Calculated properties

crystal, space group, theory, remark, result
cotunnite-type zirconium dioxide, #62, r2SCAN, -, unit cell volume (Z = 4) 121.3 Å³
A-type lanthana, -, PET-OMAD-S (machine-learned potential), doubtful: it relaxed to a cell whose proportions differ from the given one's by over 8%, cell volume 79.19 Å³; number of atoms in the cell 5
Au8WNb, #65, PET-MAD-S 1.6 (machine-learned potential), -, volume of the conventional unit cell 349.2 Å³; number of atoms in the cell 20
BaAgAlH6, F-43m, PBEsol, -, unit-cell volume 450.5 Å³; number of formula units Z 4
CeCsF5, #71, r2SCAN, -, unit cell volume 381.9 Å³; number of atoms in the cell 14; volume per atom 27.28 Å³
Ni2PdPtSi2, #156, PET-OMat-S (machine-learned potential), -, cell volume 80.68 Å³; number of atoms in the cell 6
β-silver(I) telluride, -, r2SCAN+rVV10, -, unit cell volume (Z = 4) 269.8 Å³
BiAg2F5, #62, HSE06, -, unit-cell volume 502.4 Å³; number of atoms in the cell 32; volume per atom 15.70 Å³